r2SCAN meta-GGA run on NiPtBr6 (R-3) (remark: not the ground state) finished: magnetic moment = 2.0 μB/formula unit
r2SCAN meta-GGA run on Ti3MoAl4 (I4/mmm, #139) finished: magnetic moment = 0.00 μB/formula unit